{"compound": "orthorhombic calcium aluminum antimonide Ca5Al2Sb6", "space_group": "Pbam, #55", "system": "electron transport", "method": "HSE06 with spin–orbit coupling", "thermoelectric power at 300 K and a carrier density of 1e+18 cm⁻³ [uV/K]": -472, "thermoelectric power at 300 K and a carrier density of 1e+19 cm⁻³ [uV/K]": -277, "thermoelectric power at 300 K and a carrier density of 1e+20 cm⁻³ [uV/K]": -100, "thermoelectric power at 300 K and a carrier density of 1e+21 cm⁻³ [uV/K]": -10}
{"compound": "VO", "space_group": "Pmmn", "system": "(120) surface", "method": "DFT (r2SCAN)", "surface energy γ [J/m^2]": 2.05}
{"compound": "ZrTi4Ni", "space_group": "P4/mmm", "method": "DFT (r2SCAN)", "ρλ figure of merit along the worst transport axis [×10⁻¹⁶ Ω m²]": 16.3}
{"compound": "Nb9B2N8", "space_group": "P-6m2", "system": "dilute Cu solute", "method": "DFT (r2SCAN)", "Cu solution enthalpy [eV]": 1.25, "copper solution energy E_sol at saturation [eV]": 1.25, "lattice volume change per dissolved copper atom [Å³]": -2.4, "solution enthalpy difference (at saturation minus from the element) [eV]": 0.00}
{"compound": "triclinic C22H28Ag2N4O10S2", "space_group": "P-1, #2", "method": "r²SCAN+rVV10", "average net Bader charge per Ag atom [e]": 0.62, "average net Bader charge per C atom [e]": 0.17, "average net Bader charge per O atom [e]": -1.36, "average net Bader charge per N atom [e]": -1.30, "average net Bader charge per H atom [e]": 0.25, "average net Bader charge per S atom [e]": 3.38}
{"compound": "orthorhombic Sc2GeS4", "space_group": "Pnma, #62", "method": "DFT (r2SCAN)", "calculated band-gap energy [eV]": 1.37}
{"compound": "cubic cobalt cadmium nitride Co3CdN", "space_group": "Pm-3m, #221", "method": "DFT (PBEsol)", "net spin moment [μB/atom]": 0.60}
{"compound": "Se_Si at the B-type NiSi2/Si(111) interface", "system": "1.95×10¹⁴ per cm²", "method": "DFT (r2SCAN)", "remark": "an idealized interface; this method failed its lab check", "E_rel (Si site, NiSi2 interior, main interface site = 0) [eV]": 1.29}
{"compound": "orthorhombic samarium uranium selenide Sm2USe5", "space_group": "Pnma, #62", "method": "r²SCAN+rVV10", "remark": "4f levels left out", "calculated band-gap energy [eV]": 0.28}
{"compound": "Ag5Al3", "space_group": "P1", "method": "DFT (r2SCAN)", "Ag 4d projected DOS at the Fermi level (states/eV per Ag atom)": 0.041, "Al 3p projected DOS at the Fermi level (states/eV per Al atom)": 0.30}
{"compound": "rhombohedral lithium iron gallium oxide Li4Fe3GaO8", "space_group": "R-3m, #166", "method": "r²SCAN+U shifted to the HSE06 gap", "long-wavelength refractive index": 2.02, "ε∞": 4.07, "index of refraction n for 589 nm light": 2.08, "birefringence in the long-wavelength limit": 0.142, "optical anisotropy Δn (589 nm)": 0.169, "Abbe coefficient": 20}
{"compound": "Sc3AgAl3Sn2", "space_group": "P-62m", "method": "DFT (r2SCAN)", "volume-normalised absorption cross-section of a small spherical particle in water over 400–700 nm [μm²/μm³]": 13, "volume-normalised absorption cross-section of a small spherical particle in water over 700–1350 nm [μm²/μm³]": 4.2}
{"compound": "tetragonal magnesium mercury zinc telluride Mg2HgZnTe4 (100)", "space_group": "I-4, #82", "method": "r²SCAN+rVV10", "surface energy γ [J/m^2]": 0.55}
{"compound": "monoclinic SrSi7N10 (011)", "space_group": "Pc, #7", "system": "terminated by N over N and Si2N and, on the other side, terminated by N over Si", "method": "DFT (r2SCAN)", "average surface energy [J/m^2]": 2.29, "isotropic part of the mean tensile surface stress [N/m]": -0.2}
{"compound": "orthorhombic Rh5Zn6Ga intermetallic", "space_group": "Immm, #71", "method": "DFT (r2SCAN)", "average net Bader charge per Rh atom [e]": -0.56, "average net Bader charge per Zn atom [e]": 0.41, "average net Bader charge per Ga atom [e]": 0.32}
{"compound": "Mn3Ni", "space_group": "Pmmn", "method": "DFT (r2SCAN)", "ρλ figure of merit along the worst transport axis [×10⁻¹⁶ Ω m²]": 101}
{"compound": "orthorhombic Tb3Ni6Sn5 intermetallic", "space_group": "Immm, #71", "method": "r²SCAN+DMFT at 600 K with a fixed double counting, paramagnetic", "remark": "4f levels left out; 4f moments left out", "DMFT gap in the paramagnetic phase [eV]": 0.0, "m*/m_band (DMFT)": 1.22, "instantaneous local moment (DFT+DMFT) [μ_B]": 0.978, "long-time μ_loc (DMFT) [μ_B]": 0.11}
{"compound": "tetragonal TiIn3 intermetallic", "space_group": "I4/mmm, #139", "method": "rMS-RPBEl", "atomic volume [Å³/atom]": 21.2}
{"compound": "orthorhombic RbP4N7", "space_group": "Pnma, #62", "method": "DFT (r2SCAN)", "remark": "without LO-TO splitting", "ω_max(Γ) [cm⁻¹]": 1350}
{"compound": "CoSc7Cl12", "space_group": "R-3", "system": "(10-10) surface, ending in Cl over Cl, half a plane of Sc2Cl2, ScCl, Cl, ScCl and CoSc, from the bulk band edges", "method": "DFT (r2SCAN)", "surface ionization energy [eV]": 4.17}
{"compound": "P42/mnm ZnF2(100) on R-3c TeO3(10-11)", "method": "r²SCAN+rVV10", "interface separation energy [J/m^2]": 1.94, "shortest nearest-neighbor distance across the interface [Å]": 1.84, "interface dipole Δ [eV]": -1.61}
{"compound": "TiZrCu2", "space_group": "P4mm", "method": "DFT (PBEsol)", "minimum optical phonon frequency ω_min at the Γ point (imaginary modes negative) [cm⁻¹]": 154.5}
{"compound": "monoclinic LiAsSe2", "space_group": "Cc, #9", "system": "Li vacancy, in the growth that favours it most", "method": "r²SCAN with HSE06 band edges", "remark": "further charges may be stable", "formation energy for EF in the middle of the band gap [eV]": 0.68}
{"compound": "CrNi6Zn", "space_group": "P4/mmm", "method": "DFT (r2SCAN)", "μ_0M_s [T]": 0.076, "Fermi-level spin polarization [%]": 87}